When RhZrSi$_3$ (space group Cmmm, #65) is calculated with DFT (r2SCAN), the ε$_2$ at 0.5 eV excluding the intraband (Drude) term is 45, the ε$_2$ at 0.75 eV excluding the intraband (Drude) term is 32, the ε$_2$ at 1 eV excluding the intraband (Drude) term is 28, the ε$_2$ at 1.25 eV excluding the intraband (Drude) term is 22, the ε$_2$ at 1.5 eV excluding the intraband (Drude) term is 20 and the ε$_2$ at 2 eV excluding the intraband (Drude) term is 19.
When GaBO$_3$(10$\bar{1}$1)/PbS(100) is calculated with r²SCAN+rVV10, the ideal work of separation is 0.629 J/m^2, the shortest film–substrate distance is 2.15 Å and the interface dipole is 0.242 eV.
When Al$_5$In$_2$P$_7$ (space group I$\bar{4}$m2, #119) is calculated with HISS+SOC, the computed electronic band gap is 2.40 eV.
When ScGdH$_2$Br$_4$ (space group P$\bar{6}$m2, #187) is calculated with r²SCAN+rVV10, the average Bader volume of Gd is 15.2 Å³, the average Bader volume of Sc is 10.4 Å³, the average Bader volume of H is 7.0 Å³ and the average Bader volume of Br is 32.0 Å³.
We ran DFT (r2SCAN) on InF2 (space group C2/c) and found that its electron Fröhlich parameter α$_e$ is 3.86, its electron-polaron binding energy E$_b$ is 122 meV, its e⁻ polaron eff. mass is 1.3 m₀, its Fröhlich electron-phonon coupling parameter for holes is 5.98 and its ⟨ħω_LO⟩ is 30 meV.
When C$_5$H$_9$NO$_5$Rh (space group P$\bar{1}$, #2) is calculated with r²SCAN+rVV10, the enthalpy of formation is -0.56 eV atom⁻¹.
We ran hybrid DFT (HSE06) on SnCaS$_3$ (space group R$\bar{3}$, #148) and found that its computed E$_g$^dir is 2.84 eV, its computed band gap with SOC is 2.66 eV and its computed lowest direct energy gap with spin–orbit effects is 2.81 eV. In the lab, SnCaS3 (orthorhombic, Pnma) shows a band gap of 1.72 eV (film).
We ran hybrid DFT (HSE06) on an oxygen monovacancy (V$_{\mathrm{O}}$) in glassy O-La-Si (18.2 at.% La and 18.2 at.% Si, balance O) (mean over sites) (remark: this method failed its lab check; a learned potential made the glass) and found that its transition level ε(2+/+) measured from the VBM is 4.66 eV, its transition level ε(2+/+) measured down from the CBM is 1.18 eV, its transition level ε(+/0) measured from the VBM is 2.82 eV, its transition level ε(+/0) measured down from the CBM is 3.01 eV, its transition level ε(0/-) measured from the VBM is 5.27 eV and its transition level ε(0/-) measured down from the CBM is 0.57 eV.
When W$_3$Mo$_3$Si$_2$ (space group R32, #155) is calculated with r²SCAN-L, the enthalpy of formation is -0.13 eV atom⁻¹.
We ran DFT (r2SCAN) on Pa$_4$CeO$_{10}$ (space group I4/mmm, #139) and found that its highest spin moment in any atom-centred sphere is 0.84 μ_B.
We ran hybrid DFT (HSE06) on TbRb$_3$Sb$_2$Te$_6$ (space group C2/m, #12) (remark: 4f levels left out) and found that its computed electronic band gap is 1.88 eV.
We ran HSE06+SOC on hole-type charge carriers in LiYC$_2$N$_4$ (space group Pbcn, #60) and found that its max. power factor/τ (T = 600 K) is 25 ×10¹⁰ W/(m K² s) and its max. power factor/τ (T = 900 K) is 33 ×10¹⁰ W/(m K² s).
When ZnMgSe$_2$ (space group Pmc2$_1$, #26) (at 300 K) is calculated with r²SCAN+rVV10, the κ$_L$ ∥ a (within one 100 nm grain) is 7.2 W m-1 K-1, the lattice thermal conductivity along the b axis within a single 100 nm grain is 5.2 W m-1 K-1 and the lattice thermal conductivity κ$_L$ of an individual 100 nm crystallite along the c axis is 5.6 W m-1 K-1.
We ran DFT (r2SCAN) on Er$_6$C$_3$Te$_2$ (space group C2/m, #12) (remark: 4f moments left out; the magnetic order is undecided) and found that its net spin moment is 0.11 μ_B/atom.
We ran r²SCAN+rVV10 on N2O5 (space group P63/mmc) and found that its V/N is 14.4 Å3/atom.
We ran DFT (r2SCAN) on La2FeAuC (space group P4/mmm) and found that its unscreened Drude plasma frequency ħω_p is 2.62 eV, its minimum unscreened plasma energy over polarizations is 2.54 eV, its energy of the lowest plasmon mode is 12.10 eV, its −ε′/ε″ (633 nm) is 0.06, its α$_s$ (opaque sample) is 47 % and its T$_{lum}$ (film thickness 10 nm) is 31 %.
When InAgPdY (space group F$\bar{4}$3m, #216) is calculated with DFT (r2SCAN), the electronic DOS at the Fermi energy is 0.53 per eV per atom.
We ran DFT (r2SCAN) on a (11$\bar{2}$1) slab of Ti$_6$Si$_2$P (space group P$\bar{6}$2m, #189) (outermost layer 2 Si, subsurface 2 Ti and, on the other side, outermost layer TiP, subsurface Ti) and found that its average surface formation energy is 2.17 J/m^2 and its isotropic part of the mean tensile surface stress is 1.9 N/m.
We ran DFT (r2SCAN) on HgCs (space group P$\bar{1}$, #2) and found that its bulk resistivity times mean free path along the axis where the product is largest is 55.0 ×10⁻¹⁶ Ω m².
When Nb$_2$CrCaN$_4$ (space group Cmcm, #63) is calculated with hybrid DFT (HSE06), the computed electronic band gap is 0.00 eV.
We ran r²SCAN+U on VLi$_2$Cl$_4$ (space group Cmmm, #65) and found that its site-averaged V spin moment (incl. induced contributions) is 3 μ_B.
We ran DFT (r2SCAN) on Ta$_3$Li$_2$N$_5$ (space group C2/m, #12) and found that its C$_{44}$ is 172 GPa, its C$_{55}$ is 165 GPa, its C$_{66}$ is 162 GPa, its C$_{15}$ is 9.6 GPa, its C$_{25}$ is 13.1 GPa and its C$_{35}$ is 33.1 GPa.
When Zr(0001)/HfS$_3$(001) is calculated with r²SCAN+rVV10, the shortest film–substrate distance is 2.45 Å and the interface dipole is -0.174 eV.
We ran DFT (r2SCAN) on Mg2InSbN4 (space group Pmn21) and found that its ε(0) is 9.5.